Simulation summary

BaCu2O3 (Cmmm), at 300 K / r2SCAN / κ$_{lat}$ (a axis): 8.9 W/mK / LTC along the b-axis: 7.4 W/mK / c-axis lattice thermal conductivity: 3.5 W/mK